Calculated properties

[r2SCAN] CaRh6Se8 (R-3): resistivity times mean free path along worst axis = 42.4 ×10⁻¹⁶ Ω m²
[r2SCAN] orthorhombic Pt₂Al (Pmma): resistivity times mean free path along worst axis = 67.9 ×10⁻¹⁶ Ω m²
[r2SCAN] tetragonal La₁₀Sn₄N₃ (I4/mmm): resistivity times mean free path along worst axis = 57.1 ×10⁻¹⁶ Ω m²
[r2SCAN] MgRhPtSn (I-4m2): resistivity times mean free path along worst axis = 21.8 ×10⁻¹⁶ Ω m²
[r²SCAN+rVV10] monoclinic La₆Ge₂SeS₃ (C2/m): resistivity times mean free path along worst axis = 29.0 ×10⁻¹⁶ Ω m²
[r2SCAN] tetragonal Hf₃NbZn₁₂ (P4/mmm): resistivity times mean free path along worst axis = 20.3 ×10⁻¹⁶ Ω m²
[r2SCAN] tetragonal Ba₂Rh₄InSb₃ (P4̄m2): resistivity times mean free path along worst axis = 34.7 ×10⁻¹⁶ Ω m²
[r2SCAN] trigonal Zr₂Ni₄GaAl (P3̄m1): resistivity times mean free path along worst axis = 14.5 ×10⁻¹⁶ Ω m²
[r2SCAN] monoclinic Mg₁₇Al₁₁Sn (Cm): resistivity times mean free path along worst axis = 22.1 ×10⁻¹⁶ Ω m²
[r2SCAN] tetragonal Mg₄CrRh₅ (P4/mmm): resistivity times mean free path along worst axis = 21.7 ×10⁻¹⁶ Ω m²
[r2SCAN] hexagonal YPdPtAl (P6₃mc): resistivity times mean free path along worst axis = 15.7 ×10⁻¹⁶ Ω m²
[r2SCAN] monoclinic La₅Ni₂Pd₅ (C2/m): resistivity times mean free path along worst axis = 26.1 ×10⁻¹⁶ Ω m²
[r2SCAN] Ag2ZnAl (Imm2): resistivity times mean free path along worst axis = 13.7 ×10⁻¹⁶ Ω m²
[r2SCAN] tetragonal NbCo₂Zn (P4/mmm): resistivity times mean free path along worst axis = 17.2 ×10⁻¹⁶ Ω m²
[r2SCAN] Ti3Rh4Au (R-3m): resistivity times mean free path along worst axis = 23.4 ×10⁻¹⁶ Ω m²
[r2SCAN] Ba2GaAl4Si3 (P-4m2): resistivity times mean free path along worst axis = 102 ×10⁻¹⁶ Ω m²
[r2SCAN] orthorhombic HfPdAl₂ (Cmcm): resistivity times mean free path along worst axis = 20.3 ×10⁻¹⁶ Ω m²
[r2SCAN] monoclinic CrFe₃Rh₆ (P2₁/m): resistivity times mean free path along worst axis = 24.6 ×10⁻¹⁶ Ω m², spin polarisation of current = 2 %
[r2SCAN] Y2NbC2 (C2/c): resistivity times mean free path along worst axis = 34.6 ×10⁻¹⁶ Ω m²
[r2SCAN] Y3Ir (Pnma): resistivity times mean free path along worst axis = 34.2 ×10⁻¹⁶ Ω m²
[r2SCAN] orthorhombic Hf₂Zr (Cmcm): resistivity times mean free path along worst axis = 25.3 ×10⁻¹⁶ Ω m²
[r2SCAN] hexagonal tungsten monohydride (P6₃/mmc): resistivity times mean free path along worst axis = 19.4 ×10⁻¹⁶ Ω m²
[r2SCAN] tetragonal Ba₂Au₃ZnSn₄ (P4̄m2): resistivity times mean free path along worst axis = 40.2 ×10⁻¹⁶ Ω m²
[r2SCAN] orthorhombic MgIn₄Ga (Pmmm): resistivity times mean free path along worst axis = 12.3 ×10⁻¹⁶ Ω m²